Computed values

Formula  Space group  Method  Result
NbCd₃  Pm3̄m  DFT-PBEsol  volume of the conventional unit cell 75.76 Å³; number of atoms in the cell 4; volume per atom 18.94 Å³
Cu2IO6  C2  r2SCAN+rVV10  volume of the conventional unit cell 191.2 Å³; number of formula units Z 2
Pd₈Si₂As  C2/m  DFT-r2SCAN  volume of the conventional unit cell (Z = 2) 324.1 Å³
hexagonal ZnTe  P6₃mc  DFT (LDA)  volume of the conventional unit cell (4 atoms) 108.5 Å³; volume per atom 27.12 Å³
GaV₃O₈  Cm  r2SCAN+U  volume of the conventional unit cell (24 atoms) 273.1 Å³; volume per atom 11.38 Å³
CaB₂ZrO₆  R3̄c  r2SCAN+rVV10  volume of the conventional unit cell (hexagonal axes, 60 atoms) 680.5 Å³; volume per atom 11.34 Å³
Pd₅AuPb₂  P4/mmm  DFT-r2SCAN  volume of the conventional unit cell 138.5 Å³; number of formula units Z 1
K4Bi3  Cmcm  PET-OMat-S (machine-learned potential)  volume of the conventional unit cell (Z = 4) 1237 Å³